Simulation summary

At the DFT-PBEsol level, PtMn in R-3m, rhombohedral (remark: not the ground state; doubtful) shows a unit cell volume (hexagonal axes) of 154.8 Å³ and a number of atoms in the cell of 12.

According to optB88-vdW, Ba2TaIrO6 in P4/mmm, tetragonal has a unit cell volume (10 atoms) of 137.9 Å³ and a volume per atom of 13.79 Å³.

According to r2SCAN+rVV10, Hf5Sn2 in Ibam, orthorhombic has a unit cell volume (28 atoms) of 611.8 Å³ and a volume per atom of 21.85 Å³.

According to DFT-PBEsol, SnGeSi2O8 in C2, monoclinic has a unit cell volume of 368.4 Å³ and a number of formula units Z of 2.